Simulation summary

compound; symmetry; theory; result
HfTaSiGe; Pmm2; PBE; "volume of the unit cell 138.8 Å³; number of atoms in the cell 8"
Zn2Mg2SSe3; P3m1; PBEsol; "volume of the unit cell 187.1 Å³; number of formula units Z 1"
RuCu3Si3; P63/mmc; r2SCAN; "volume of the unit cell 198.5 Å³; number of atoms in the cell 14"
TiRuPtSi2; I-4m2; r2SCAN; "unit cell volume 150.9 Å³; number of atoms in the cell 10"
TaW2S6; Cm; rev-vdW-DF2; "unit-cell volume (18 atoms) 328.2 Å³; volume per atom 18.23 Å³"
tetragonal BaFe2As2; -; PET-OMat-S (machine-learned potential); volume of the unit cell (Z = 2) 201.3 Å³
TaFePt2; I4/mmm; r2SCAN; "unit cell volume 119.2 Å³; number of atoms in the cell 8"
GaBN2; P-6m2; LDA; "unit cell volume (4 atoms) 45.09 Å³; volume per atom 11.27 Å³"
BiRhO3; Fd-3m; r2SCAN; "volume of the unit cell 1048 Å³; number of atoms in the cell 80; volume per atom 13.10 Å³"
Y2CuZnSb2O2; P-4m2; r2SCAN+rVV10; "volume of the unit cell 150.1 Å³; number of atoms in the cell 8"
Ti3Co3GeSi2; P-6; PET-OMat-S (machine-learned potential); "volume of the unit cell 118.9 Å³; number of atoms in the cell 9"
LiZnBeAlS4; P21; r2SCAN; "volume of the unit cell 289.8 Å³; number of formula units Z 2; volume per atom 18.11 Å³"